Computed values

Hf₂TiIn (I4/mmm, #139) / r2SCAN / energy above the convex hull 17 meV per atom / cohesive energy of the solid 5.12 eV/atom / electronic DOS g(E_F) 0.66 per eV per atom / γ_band 6.20 mJ/(mol K²) / ρ 10.48 g/cm3 / formation enthalpy with spin-orbit coupling -0.172 eV/atom